According to LDA, AuMnSb [No. 119] has a cell volume V (Z = 2) of 122.8 Å³.
According to PBEsol, MoIrRu3Ni3 [P-4m2] has a cell volume V of 100.9 Å³ and a number of atoms in the cell of 8.
At the r2SCAN level, Th2ZnSb2N2 [C2] shows a cell volume V (14 atoms) of 309.7 Å³.
According to PET-OMAD-S+D3(BJ) (machine-learned potential), Mg2AsCl [R3m] (remark: doubtful: it relaxed to a cell whose proportions differ from the given one's by over 8%) has a cell volume V (hexagonal axes) of 289.9 Å³ and a number of formula units Z of 3.
At the r2SCAN+rVV10 level, CuHgBe2GaTe5 [No. 4] shows a cell volume V (40 atoms) of 1052 Å³.
According to PBE, PbSi2CGe2 [No. 44] has a cell volume V (Z = 2) of 264.7 Å³ and a volume per atom of 22.06 Å³.
At the SevenNet-l3i5+D3(BJ) (machine-learned potential) level, RbNaHI [No. 99] shows a cell volume V of 132.7 Å³ and a number of atoms in the cell of 4.
At the PET-OMAD-S (machine-learned potential) level, Cs2Te5 [No. 12] shows a cell volume V (Z = 2) of 556.2 Å³.
According to WC, L12 PtNi3 [Pm-3m] has a cell volume V (Z = 1) of 46.94 Å³ and a volume per atom of 11.73 Å³.
According to BEEF-vdW, BaPtP2 [P2/m] has a cell volume V of 95.72 Å³ and a number of atoms in the cell of 4.
According to SevenNet-l3i5 (machine-learned potential), La2CuSnO6 [No. 148] has a cell volume V (hexagonal axes, 30 atoms) of 400.2 Å³.
At the PET-OMAD-S (machine-learned potential) level, SnPbGeSi [No. 25] shows a cell volume V of 115.7 Å³, a number of atoms in the cell of 4 and a volume per atom of 28.91 Å³.